{"formula": "trigonal SiO2 (01-11) on top of PbS (110)", "xc": "r²SCAN+rVV10 with HSE06 band edges", "hole barrier from SiO2 into PbS [eV]": -3.57, "electron barrier from PbS into SiO2 [eV]": 3.85}
{"formula": "PbZrO3 (100) on top of LaCuOSe (102)", "xc": "r²SCAN+rVV10 with HSE06 band edges", "hole barrier from PbZrO3 into LaCuOSe [eV]": -0.852, "electron barrier from LaCuOSe into PbZrO3 [eV]": 0.0579}